{"compound": "MnCo", "space_group": "Pm-3m", "method": "r²SCAN", "energy of formation [eV per atom]": -0.12}
{"compound": "Si7Ge", "space_group": "P-43m", "method": "RPA@r2SCAN", "energy of formation [eV per atom]": 0.00}